DFT results

Ag2Ga (No. 63) was studied in r²SCAN, where its unit cell volume (Z = 4) equals 202.8 Å³.

Within PET-OMat-S (machine-learned potential), CdInSbTe (R3m) is found to have a unit cell volume (hexagonal axes) of 439.6 Å³ and a number of atoms in the cell of 12.

Co9B2Ge4 (No. 121) was studied in GGA-PBEsol, where its unit cell volume (30 atoms) equals 316.5 Å³.

Zn2SnO4 (P4122) was studied in r²SCAN, where its unit cell volume (Z = 4) equals 324.2 Å³.